Calculated properties

formula	symmetry	case	theory	remark	ΔH_f (E_F = E_VBM + E_g/2) [eV]
monoclinic Ca2Ta2O7	C2/m	oxygen vacancy (VO), 4i site at (0.43, 0, 0.71), under the growth conditions most favorable for the defect	r2SCAN with HSE06 band edges	-	1.12
beta-Si3N4	-	bromine substituting for nitrogen (BrN), Wyckoff position 2c at (1/3, 2/3, 0.25), chemical potential limit giving the lowest defect formation energy	r2SCAN with HSE06 band edges	further charges may be stable	6.44
cubic ordered In0.25Al0.75P	P-43m	phosphorus vacancy (VP), under the most favorable growth conditions for the defect	r2SCAN with HSE06 band edges	-	2.92
CdBeS2	I-42d	S vacancy, in the growth that favours it most	r2SCAN with HSE06 band edges	-	1.51
trigonal InSiSe3	P-31m	phosphorus substituting for selenium (PSe), under the most favorable growth conditions for the defect	r2SCAN+rVV10 with HSE06 band edges	-	1.25
orthorhombic ZnInGaO4	Cmcm	indium-on-zinc antisite defect (InZn), under the most favorable growth conditions for the defect	r2SCAN with HSE06 band edges	further charges may be stable	-0.77
Zn4P6N12S	I-43m	S on Zn's site, in equilibrium with the phases into which the crystal would decompose	r2SCAN with HSE06 band edges	-	4.62
rhombohedral RbTmO2	R-3m	vanadium substituting for thulium, under the most favorable growth conditions for the defect	r2SCAN with HSE06 band edges	-	2.01
triclinic Pb6B10O21	P-1	silicon substituting for boron (SiB), 2i site at (0.44, 0.57, 0.8), under the growth conditions most favorable for the defect	r2SCAN with HSE06 band edges	-	0.84
monoclinic BiInS3	P2_1/m	native bismuth interstitial (Bi_i), under the most favorable growth conditions for the defect	r2SCAN+rVV10 with HSE06 band edges	further charges may be stable	-0.01
monoclinic La2ZnPtO6	P2_1/c	hydrogen interstitial defect (H_i), under the most favorable growth conditions for the defect	r2SCAN with HSE06 band edges	-	1.35
BaLaAgSe2S	Cmcm	Se vacancy, in the growth that favours it most	r2SCAN+rVV10 with HSE06 band edges	further charges may be stable	2.52
chalcopyrite Ga2AsP	I-42d	interstitial As, in the growth that favours it most	r2SCAN with HSE06 band edges	-	3.93
monoclinic ZnRhF5	C2/c	lithium substituting for zinc (LiZn), under the most favorable growth conditions for the defect	r2SCAN with HSE06 band edges	further charges may be stable	-0.29
monoclinic Hg2P3Cl	C2/c	bromine substituting for chlorine (BrCl), under the most favorable growth conditions for the defect	r2SCAN with HSE06 band edges	-	0.02
tetragonal MgZrN2	I4_1/amd	magnesium-on-zirconium antisite defect (MgZr), under the most favorable growth conditions for the defect	r2SCAN with HSE06 band edges	further charges may be stable	1.74